## MgInGaSe4 (space group I-4)
r2SCAN+rVV10 results
C11: 49.2 GPa
C12: 22.9 GPa
C13: 32.3 GPa
C33: 50.7 GPa
C44: 28.2 GPa
C66: 21.5 GPa

## BaYPd2P2 (space group P-3m1)
r2SCAN results
C11: 173 GPa
C12: 92.1 GPa
C13: 48.4 GPa
C33: 136 GPa
C44: 36.8 GPa
C14: 4.7 GPa

## SrNiP2O7 (space group P21/c)
r2SCAN+U results
C46: -9.6 GPa

## Ca₂PtCuAl₄ (space group Amm2, #38)
r2SCAN results
C11: 128 GPa
C12: 59.3 GPa
C13: 23.9 GPa
C22: 153 GPa
C23: 39.1 GPa
C33: 83.0 GPa

## La₂ZnIrO₆ (space group R3̄, #148)
r2SCAN results
C15: 11.8 GPa

## Ni₄Ge₃Si (space group P2₁/m, #11)
r2SCAN results
C46: 1.6 GPa

## Hf3O3N2 (space group Cmc21)
r2SCAN results
C11: 319 GPa
C12: 159 GPa
C13: 127 GPa
C22: 347 GPa
C23: 105 GPa
C33: 306 GPa

## Mn₆OF₁₁ (space group Cm, #8)
r2SCAN+U and HSE06 results
C44: 20.3 GPa
C55: 51.8 GPa
C66: 18.5 GPa
C15: -6.0 GPa
C25: 26.2 GPa
C35: -4.3 GPa

## MgNiIn₃ (space group P2₁/m, #11)
r2SCAN results
C11: 75.5 GPa
C12: 50.2 GPa
C13: 56.5 GPa
C22: 99.3 GPa
C23: 50.1 GPa
C33: 98.0 GPa

## ZnCoO₃ (space group P1̄, #2)
r2SCAN+U results
C11: 355 GPa
C12: 152 GPa
C13: 126 GPa
C22: 335 GPa
C23: 127 GPa
C33: 265 GPa

## NdRhSi3 (space group I4mm)
r2SCAN results
C11: 203 GPa
C12: 81.0 GPa
C13: 86.7 GPa
C33: 224 GPa
C44: 68.6 GPa
C66: 57.4 GPa

## C₄H₈N₂O₂S (space group P1̄, #2)
r2SCAN+rVV10 results
C24: 1.8 GPa
C25: -0.8 GPa
C26: 1.9 GPa
C34: -3.2 GPa
C35: 3.7 GPa
C36: 0.7 GPa

## CdC₅ONH₅Cl₂ (space group C2/c, #15)
r2SCAN+rVV10 results
remark: elastically unstable
C46: -1.6 GPa

## MgPd₃Au₂ (space group Cmmm, #65)
r2SCAN results
C44: 76.6 GPa
C55: 78.2 GPa
C66: 54.6 GPa

## CuFe₅O₈ (space group F4̄3m, #216)
r2SCAN+U results
C11: 254 GPa
C12: 148 GPa
C44: 79.4 GPa

## SrMo₂O₅(SeO₃)₂ (space group P1̄, #2)
r2SCAN+rVV10 results
C11: 58.5 GPa
C12: 16.1 GPa
C13: 26.3 GPa
C22: 147 GPa
C23: 45.7 GPa
C33: 79.4 GPa

## Sr₂H₃I (space group P3̄m1, #164)
r2SCAN results
C11: 69.6 GPa
C12: 23.9 GPa
C13: 14.6 GPa
C33: 67.5 GPa
C44: 23.1 GPa
C14: 9.7 GPa

## C₈H₁₈N₃OP (space group P1̄, #2)
r2SCAN+rVV10 results
C45: -0.2 GPa
C46: -1.0 GPa
C56: -0.6 GPa

## K₃La(AsO₄)₂ (space group P2₁, #4)
r2SCAN results
C44: 23.8 GPa
C55: 23.2 GPa
C66: 18.0 GPa
C15: 4.8 GPa
C25: 2.0 GPa
C35: 1.9 GPa

## C₁₃H₁₀BrNO₂ (space group P1̄, #2)
r2SCAN+rVV10 results
C24: -8.2 GPa
C25: -0.2 GPa
C26: 1.2 GPa
C34: -0.5 GPa
C35: -0.9 GPa
C36: 0.1 GPa

## NaGdCoWO₆ (space group P2₁, #4)
r2SCAN+U and HSE06 results
C11: 225 GPa
C12: 104 GPa
C13: 101 GPa
C22: 227 GPa
C23: 104 GPa
C33: 221 GPa

## ScZn₁₁Al (space group C2/m, #12)
r2SCAN results
C11: 143 GPa
C12: 59.5 GPa
C13: 64.3 GPa
C22: 169 GPa
C23: 69.4 GPa
C33: 168 GPa

## CaNi₄Ga₈ (space group I4/mmm, #139)
r2SCAN results
C11: 226 GPa
C12: 80.4 GPa
C13: 65.4 GPa
C33: 218 GPa
C44: 62.3 GPa
C66: 61.2 GPa

## NiAlSi (space group Pnma, #62)
r2SCAN results
C44: 78.4 GPa
C55: 72.5 GPa
C66: 50.3 GPa

## kappa-phase Zr₉Mo₄Fe
r2SCAN results
C11: 164 GPa
C12: 88.3 GPa
C13: 101 GPa
C33: 182 GPa
C44: 32.5 GPa

## Y₄BiTeSe₂ (space group P2/m, #10)
r2SCAN+rVV10 results
C44: 61.3 GPa
C55: 61.2 GPa
C66: 43.2 GPa
C15: -26.3 GPa
C25: 26.5 GPa
C35: 0.0 GPa

## Zr3TiCo3 (space group C2/m)
r2SCAN results
C44: 56.4 GPa
C55: 35.4 GPa
C66: 60.8 GPa
C15: 2.2 GPa
C25: -1.1 GPa
C35: -2.9 GPa

## C9H12O8Zn (space group P-1)
r2SCAN+rVV10 results
C11: 26.1 GPa
C12: 15.9 GPa
C13: 18.5 GPa
C22: 22.9 GPa
C23: 24.1 GPa
C33: 72.8 GPa

## GePN₃ (space group P2₁, #4)
r2SCAN results
C44: 65.2 GPa
C55: 71.1 GPa
C66: 130 GPa
C15: 7.6 GPa
C25: -4.1 GPa
C35: -4.5 GPa

## ZrTi₃N₄ (space group Pm3̄m, #221)
r2SCAN results
C11: 586 GPa
C12: 130 GPa
C44: 158 GPa

## C₁₆H₂₀Gd₂O₂₀S₂ (space group P1̄, #2)
r2SCAN+rVV10 results
C24: 2.3 GPa
C25: -3.1 GPa
C26: 2.5 GPa
C34: -4.6 GPa
C35: -5.9 GPa
C36: 2.8 GPa

## Sr₄Ca₃ (space group Immm, #71)
r2SCAN results
C44: 16.6 GPa
C55: 15.6 GPa
C66: 16.2 GPa